HgBeSe2 (P-4m2, #115) | r2SCAN shifted to the HSE06 gap | refractive index extrapolated to infinite wavelength: 2.76 | ε∞: 7.60 | n at 589 nm: 3.06 | long-wavelength Δn: 0.122 | optical birefringence at 589 nm: 0.193 | direct absorption edge (α = 1 μm⁻¹): 1.48 eV
V3Rh (Cmcm) | DFT (r2SCAN) | interband part of Im ε(ω) at a photon energy of 0.5 eV: 98 | interband part of Im ε(ω) at a photon energy of 0.75 eV: 95 | interband part of Im ε(ω) at a photon energy of 1 eV: 88 | interband part of Im ε(ω) at a photon energy of 1.25 eV: 64 | interband part of Im ε(ω) at a photon energy of 1.5 eV: 52 | interband part of Im ε(ω) at a photon energy of 2 eV: 31
WSi2N4 (P6_3/mmc, #194) | r2SCAN+rVV10 | modulus of rigidity (G): 101 GPa | tensile modulus: 245 GPa
BaCo2F6 (P-31m, #162) | hybrid DFT (HSE06) | theoretical energy band gap: 5.1 eV
Ti8ON3 (C2/m, #12) | r2SCAN with the coupling to phonons | γ (r2SCAN): 45.69 mJ/(mol K²)
Ti4C2ON (P2/m, #10) | DFT (r2SCAN) | wavelength of the reflectance dip: 490 nm | reflectance at the dip: 29 %
RhPd2Sn4 (R-3m, #166) | DFT (r2SCAN) | intraband plasma frequency: 6.21 eV | rms band velocity at the Fermi level: 9.61 ×10⁵ m/s | product of electrical resistivity ρ and carrier mean free path λ: 12.4 ×10⁻¹⁶ Ω m² | ħω_p,min: 4.40 eV | maximum Drude plasma frequency: 6.94 eV | best-axis ρλ: 10.0 ×10⁻¹⁶ Ω m²
Be2PoTe (Pna2_1, #33) | HSE06+D3 | magnetization M: 0.0 μ_B/atom
K2Ca6Si4O15 (P2/c, #13), La_Ca, site 4g at 0.49 0.23 0.42, in the growth that favours it most | r2SCAN with HSE06 band edges (remark: further charges may be stable) | formation energy at the VBM for charge state +1: -3.90 eV
RbAgS4 (P2_12_12_1, #19) | r2SCAN+rVV10 | V/N: 25 Å3/atom
NiCu2Al (F-43m) | r2SCAN+rVV10 | formation energy: -0.3 eV atom⁻¹
glassy BN:H (45 at.% B, 45 at.% N and 10 at.% H, ρ = 2.559 g/cm³) | r2SCAN+rVV10 (remark: a learned potential made the glass) | Cahill-Pohl minimum thermal conductivity at 300 K: 1.9 W/m-K | high-temperature k_min from the Cahill model: 3.6 W/m-K | longitudinal speed of sound: 11.3 km s⁻¹ | transverse sound velocity vt: 6.57 km s⁻¹
AuGaS2 (Cc, #9), Ga_i | r2SCAN with HSE06 band edges | (2+/+) CTL above the VBM: 0.06 eV | (2+/+) CTL below the CBM: 2.09 eV | (+/-) CTL above the VBM: 1.47 eV | (+/-) CTL below the CBM: 0.67 eV
SbO2F (C2/c) | DFT (r2SCAN) | theoretical smallest direct gap including spin–orbit coupling (SOC): 2.39 eV
scandium tantalate (ScTaO4) (P2/m, #10), two-dimensional (2D) nanosheet, 2 layers | DFT (LDA) | theoretical minimum direct band gap: 3.544 eV
SrTi4N6 (Cmcm, #63) | DFT (r2SCAN) | V/N: 11 Å3/atom
YPt2Cu (P4/mmm) | DFT (r2SCAN) | unscreened plasma energy of the conduction electrons: 3.87 eV | minimum principal-axis bare plasma energy ħω_p,min: 3.73 eV | energy of the lowest plasmon mode: 13.93 eV | onset of interband transitions: 0.32 eV | plasmonic quality factor −ε1/ε2 at 633 nm: 0.06 | solar absorptance of an opaque sample: 42 %
Ti3MoZn2 (P4/mmm, #123) | DFT (r2SCAN) | ε1 at 633 nm: 6.0 | imaginary part of the dielectric function at 633 nm: 23
ScTiCu4In2 (P4/mmm, #123), P4/mmm order with 100% unlike pairs | DFT (PBEsol) | V/N: 15 Å3/atom
Y6Au5 (Immm) | DFT (r2SCAN) | ρ × λ (worst axis): 33.7 ×10⁻¹⁶ Ω m²
glassy In–Ga–Sn–Zn–O (19.4 at.% In, 7.5 at.% Ga, 7.1 at.% Sn, 5.6 at.% Zn and 60.3 at.% O) | r2SCAN+rVV10 (remark: a learned potential made the glass; this method failed its lab check; its conductivities tend to be low) | AF thermal conductivity at 300 K: 0.806 W/m-K | thermal diffusivity D at T = 300 K: 0.319 mm²/s
Sc3Mg2Ga4 (C2/m, #12) | DFT (r2SCAN) | Sc-3d N(EF) per eV per Sc atom: 0.95 | Ga-4s N(EF) per eV per Ga atom: 0.022 | Ga-4p N(EF) per eV per Ga atom: 0.28
CsMnCrF6 (P312, #149), Mn_i^0, 27-atom cell | DFT (r2SCAN) (remark: doubtful) | theoretical maximum bandgap in the neighbourhood of the Fermi energy: 0.695 eV | theoretical energy separation between the highest filled and lowest empty states: 0.695 eV
Mg2Mn2Ta2O9 (P-3c1, #165) | r2SCAN+U and HSE06 | ε∞: 3.93 | ionic permittivity: 10.0 | refraction index: 1.98 | refractive index anisotropy (Δn): 0.011 | R (below Eg): 0.109 | electronic polarizability: 20.0 Å³ per formula unit